Q: What does HSE give for cubic Laves phase NbCo2 ((001) in-plane biaxial strain of +1%) (remark: without LO-TO splitting)?
A: The highest Γ-point phonon frequency is 379 cm-1.

Task: estimate the r²SCAN result for GaZrSbO6 [P42nm].
Answer: vibrational Helmholtz free energy at 50 K 71 meV atom⁻¹, vibrational Helmholtz free energy at 100 K 70 meV atom⁻¹, vibrational Helmholtz free energy at 200 K 62 meV atom⁻¹, vibrational Helmholtz free energy at 298 K 48 meV atom⁻¹, vibrational Helmholtz free energy at 600 K -31 meV atom⁻¹ and vibrational Helmholtz free energy at 1000 K -192 meV atom⁻¹